Simulation summary

formula, space group, method, "ε″ (interband, 3 eV)", "ε″ (interband, 5 eV)"
Pd6Cu5Se, "Immm, orthorhombic", r2SCAN, 11, 6.0